First-principles data

| Crystal | Symmetry | Theory | Result |
|---|---|---|---|
| Fr₂Sn(NH₂)₆ | P3̄, trigonal | r²SCAN | electron band mass 0.35 m₀ |
| P4₃2₁2 silica(001) covered by C2/c LiTa₃O₈(110) | - | r2SCAN+rVV10 | minimum distance across the interface d_min 1.61 angstrom |